First-principles data

formula  space group  method  magnetic moment [μB per atom]
MoO2Br2  Cc  r²SCAN+D4  0.00
ZrPtAl  P-62c  r2SCAN  0.00